With r2SCAN with the coupling to phonons, we obtain for praseodymium gallium selenide (Pr$_{4}$GaSe$_{3}$) (space group R$\bar{3}$m, rhombohedral) (spin-orbit: if heavy) a linear specific heat coefficient γ$_{el}$ (r2SCAN, incl. any SOC correction) of 13.42 mJ/(mol K²).
Calculations on antiperovskite Sc$_{3}$InB (space group Pm$\bar{3}$m, cubic) (spin-orbit: if heavy) with r2SCAN with the coupling to phonons yield a linear specific heat coefficient γ$_{el}$ (r2SCAN, incl. any SOC correction) of 16.62 mJ/(mol K²).
With r2SCAN with the coupling to phonons, we obtain for titanium niobium boride (Ti$_{2}$Nb$_{3}$B$_{2}$) (space group Pmmn, orthorhombic) (spin-orbit: if heavy) a linear specific heat coefficient γ$_{el}$ (r2SCAN, incl. any SOC correction) of 24.98 mJ/(mol K²).
Calculations on TaNb5Sn2 (space group P4/mmm) with Eliashberg theory (on r2SCAN's linear response, with PBEsol's spin-orbit correction) yield a linear specific heat coefficient γ$_{el}$ (r2SCAN, incl. any SOC correction) of 20.14 mJ/(mol K²), a r2SCAN superconducting critical temperature from the anisotropic Eliashberg equations with any spin–orbit coupling (SOC) correction applied of 0.7 K, an electron-phonon coupling constant λ of 0.44, a T$_{c}$ (isotropic Migdal–Eliashberg) of 0.6 K, an intrinsic London penetration depth from r²SCAN, with any correction for spin-orbit coupling of 66 nm and a clean-limit coherence length (r2SCAN, with any SOC correction) of 612 nm.